DFT results

We ran HISS on Al₅P₃AsSb in R3m and found that its unit cell volume (hexagonal axes) is 670.8 Å³ and its number of formula units Z is 3. We ran BLYP on La4FeSb2Se10 in Pbcm and found that its unit-cell volume (68 atoms) is 1894 Å³. We ran PBEsol on NbBSi₂ in R3m and found that its unit cell volume (hexagonal axes) is 163.6 Å³, its number of formula units Z is 3 and its volume per atom is 13.63 Å³. When YFe3 in R-3m is calculated with SevenNet-l3i5 (machine-learned potential), the unit cell volume (hexagonal axes) is 554.3 Å³, the number of atoms in the cell is 36 and the volume per atom is 15.40 Å³. When B2 ScCu in Pm-3m is calculated with PBEsol, the conventional cell volume is 33.15 Å³, the number of formula units Z is 1 and the volume per atom is 16.57 Å³. When FeMnPtNi in Pmmm is calculated with PET-OMat-S (machine-learned potential) (remark: not the ground state), the unit cell volume is 51.74 Å³ and the number of formula units Z is 1. We ran PBE on rock-salt CaSe in Fm-3m and found that its cell volume (Z = 4) is 211.8 Å³. We ran r2SCAN on HfFeAl in P6̄2m and found that its unit-cell volume is 142.7 Å³ and its number of formula units Z is 3. When zinc-blende GaP in F-43m is calculated with PET-MAD-S 1.6 (machine-learned potential), the cell volume (8 atoms) is 161.7 Å³ and the volume per atom is 20.22 Å³. When Ca6InGaO2 in Fm-3m is calculated with SOGGA11, the volume of the conventional unit cell is 976.7 Å³ and the number of atoms in the cell is 40. We ran r2SCAN on MgTaSb in P4/nmm and found that its unit cell volume (Z = 2) is 127.0 Å³. When AgPdO₃ in Im3̄ is calculated with r2SCAN, the unit-cell volume is 445.6 Å³, the number of atoms in the cell is 40 and the volume per atom is 11.14 Å³. We ran r2SCAN+SOC on ZrMoSi₂C₄ in P3m1 and found that its conventional cell volume (Z = 1) is 99.80 Å³. When KAgUS₃ in P2₁/m is calculated with r2SCAN+rVV10, the volume of the unit cell is 306.8 Å³, the number of atoms in the cell is 12 and the volume per atom is 25.57 Å³. When Sr₂TaTiO₆ in Fm3̄m is calculated with MACE-MPA-0 (machine-learned potential), the conventional cell volume is 515.2 Å³, the number of atoms in the cell is 40 and the volume per atom is 12.88 Å³. When Zr₃Ge₃Si₆N₁₆ in P1 is calculated with r2SCAN, the conventional cell volume (Z = 1) is 346.7 Å³ and the volume per atom is 12.38 Å³. We ran PBEsol on IrInS in Pmn2₁ and found that its unit-cell volume is 108.2 Å³ and its number of atoms in the cell is 6. When PtAl3 in Pm-3m is calculated with r2SCAN, the cell volume V (Z = 1) is 59.28 Å³. When Ga4Sb3Bi in Amm2 is calculated with PBE, the unit cell volume (Z = 2) is 492.3 Å³. When PtSiGe in I-4 is calculated with PBEsol, the volume of the conventional unit cell is 407.3 Å³ and the number of atoms in the cell is 24. When Mn5Co8Ge3 in I4/mmm is calculated with r2SCAN, the conventional cell volume is 367.7 Å³ and the number of formula units Z is 2. We ran PET-MAD-S 1.6 (machine-learned potential) on L12 Pt₃Ga in Pm3̄m and found that its unit cell volume is 59.74 Å³ and its number of formula units Z is 1. When Sr₂HfZrO₆ in I4/m is calculated with MACE-MPA-0 (machine-learned potential), the unit cell volume is 283.6 Å³ and the number of atoms in the cell is 20. When rock salt tin(II) telluride is calculated with r2SCAN+rVV10, the unit cell volume (8 atoms) is 253.5 Å³. We ran PBE0 on vanadium aluminum carbide MAX phase and found that its unit cell volume is 92.72 Å³ and its number of formula units Z is 2. We ran BLYP on Cu in Fm-3m and found that its unit cell volume is 49.58 Å³, its number of atoms in the cell is 4 and its volume per atom is 12.39 Å³. We ran LDA on MgHg₂STe₂ in P3m1 and found that its unit-cell volume (6 atoms) is 176.6 Å³. When Cu₅V₂O₁₀ in P1̄ is calculated with r2SCAN+U, the volume of the unit cell (Z = 1) is 197.2 Å³. When tantalum tetrachloride (TaCl₄) in C2/m is calculated with r2SCAN+rVV10, the cell volume V is 484.0 Å³, the number of atoms in the cell is 20 and the volume per atom is 24.20 Å³. We ran MACE-MPA-0 (machine-learned potential) on Föppl-structure lithium peroxide and found that its cell volume V (8 atoms) is 69.46 Å³. When BaAg₂SiSe₄ in I4̄2m is calculated with HSE06, the unit cell volume is 424.2 Å³, the number of formula units Z is 2 and the volume per atom is 26.51 Å³. We ran PBEsol on Ta₃B₂ in P4/mbm and found that its volume of the conventional unit cell is 123.8 Å³ and its number of formula units Z is 2.